Simulation summary

With r2SCAN, we obtain for Ca2 Cs3 F9 Na1 [P-3m1] a minimum calcium–fluorine bond distance d_min of 2.24 Å, a minimum sodium–fluorine bond distance d_min of 2.30 Å and a minimum cesium–fluorine bond distance d_min of 3.15 Å. Calculations on Cs1 Fe1 H6 In1 [P312] with r2SCAN yield a minimum iron–hydrogen bond distance d_min of 1.57 Å, a minimum indium–hydrogen bond distance d_min of 2.07 Å and a minimum cesium–hydrogen bond distance d_min of 2.81 Å. Calculations on CuAu8 [I4/mmm] with r2SCAN yield a smallest gold–gold separation d_min of 2.81 Å and a minimum copper–gold bond distance d_min of 2.84 Å. Calculations on Ge2 Sc3 [P4/mbm] with r2SCAN yield a smallest germanium–germanium separation d_min of 2.60 Å and a minimum scandium–germanium bond distance d_min of 2.78 Å. With r2SCAN, we obtain for Ni8 Pt2 Sn1 [C2/m] a smallest nickel–nickel separation d_min of 2.47 Å, a minimum nickel–platinum bond distance d_min of 2.50 Å and a minimum nickel–tin bond distance d_min of 2.59 Å. Calculations on Np2 Rb3 Te6 Tl1 [C2/m] with r²SCAN+rVV10 yield a minimum neptunium–tellurium bond distance d_min of 3.10 Å, a minimum thallium–tellurium bond distance d_min of 3.32 Å and a minimum rubidium–tellurium bond distance d_min of 3.52 Å. With r2SCAN, we obtain for Co3Ga7 [Im-3m] a smallest cobalt–cobalt separation d_min of 2.42 Å and a minimum cobalt–gallium bond distance d_min of 2.42 Å. With r2SCAN, we obtain for Sr2CuO4 [I4/mmm] a minimum copper–oxygen bond distance d_min of 1.91 Å and a minimum strontium–oxygen bond distance d_min of 2.49 Å. With r2SCAN, we obtain for La1 Mg7 Ni5 [Imm2] a smallest nickel–nickel separation d_min of 2.57 Å, a minimum magnesium–nickel bond distance d_min of 2.59 Å, a smallest magnesium–magnesium separation d_min of 2.76 Å and a minimum lanthanum–magnesium bond distance d_min of 2.91 Å. With r2SCAN, we obtain for Ga9 Mg3 Ni2 [Immm] a smallest gallium–gallium separation d_min of 2.53 Å, a minimum nickel–gallium bond distance d_min of 2.56 Å, a minimum magnesium–nickel bond distance d_min of 2.79 Å and a minimum magnesium–gallium bond distance d_min of 2.92 Å. Calculations on Ba4 Bi1 In1 [C2/c] with r2SCAN yield a minimum barium–indium bond distance d_min of 3.57 Å and a minimum barium–bismuth bond distance d_min of 3.71 Å. With r²SCAN+rVV10, we obtain for Ag1 Cl8 Li2 Th1 [P-1] a minimum silver–chlorine bond distance d_min of 2.48 Å, a minimum lithium–chlorine bond distance d_min of 2.49 Å and a minimum thorium–chlorine bond distance d_min of 2.66 Å. With r²SCAN+rVV10, we obtain for VAt3 [P63/mcm] a minimum vanadium–astatine bond distance d_min of 2.85 Å. With r²SCAN+U, we obtain for Cl1 Cu1 La1 Nb2 O7 [Pbam] a minimum niobium–oxygen bond distance d_min of 1.77 Å, a minimum copper–oxygen bond distance d_min of 1.86 Å, a minimum copper–chlorine bond distance d_min of 2.38 Å and a minimum lanthanum–oxygen bond distance d_min of 2.48 Å. Calculations on Br6 Fr2 Li1 Tl1 [Fm-3m] with r²SCAN+rVV10 yield a minimum lithium–bromine bond distance d_min of 2.73 Å, a minimum thallium–bromine bond distance d_min of 2.76 Å and a minimum francium–bromine bond distance d_min of 3.88 Å. With r²SCAN+rVV10, we obtain for K3MoS3 [C2/m] a smallest molybdenum–molybdenum separation d_min of 2.26 Å, a minimum molybdenum–sulfur bond distance d_min of 2.30 Å and a minimum potassium–sulfur bond distance d_min of 3.06 Å.